Calculated properties

## CuMg6MnO8 [P4/mmm, tetragonal]
r2SCAN+U results
site-resolved magnetic moment (Cu): 0.52 Bohr magnetons
site-resolved magnetic moment (Mn): 4.03 Bohr magnetons

## Na2MnNpTe4 [P2/m, monoclinic]
r2SCAN+rVV10 results
site-resolved magnetic moment (Mn): 4.38 Bohr magnetons
site-resolved magnetic moment (Np): 3.63 Bohr magnetons

## ZrMoO4 [I41/amd, tetragonal]
r2SCAN+U results
site-resolved magnetic moment (Mo): 1.31 Bohr magnetons

## Rb3Re2O8 [R-3m, rhombohedral]
r2SCAN results
site-resolved magnetic moment (Re): 0.17 Bohr magnetons

## MnRu4Al3 [Pmmm, orthorhombic]
r2SCAN results
site-resolved magnetic moment (Mn): 3.23 Bohr magnetons

## CeNbO4 [I41/a, tetragonal]
r2SCAN+U results
site-resolved magnetic moment (Ce): 0.95 Bohr magnetons

## NiPd12Au6 [R-3, rhombohedral]
r2SCAN results
site-resolved magnetic moment (Ni): 1.36 Bohr magnetons

## V2Mn3Al [Cmmm, orthorhombic]
r2SCAN results
site-resolved magnetic moment (V): -2.07 Bohr magnetons
site-resolved magnetic moment (Al): -0.10 Bohr magnetons

## AmPd2 [Fd-3m]
r2SCAN results
site-resolved magnetic moment (Am): 6.57 Bohr magnetons
site-resolved magnetic moment (Pd): -0.04 Bohr magnetons

## brownmillerite-type Ca2MnGaO5 [Pnma, orthorhombic]
r2SCAN+U results
site-resolved magnetic moment (Mn): 3.37 Bohr magnetons

## LaMnO3 [Pm-3m]
r2SCAN+U results
site-resolved magnetic moment (Mn): 3.43 Bohr magnetons
lab value: LaMnO3 (Pnma): ordered moment 3.7 μB (for Mn)

## Mn3FePd12 [P4/mmm, tetragonal]
r2SCAN results
site-resolved magnetic moment (Fe): 3.54 Bohr magnetons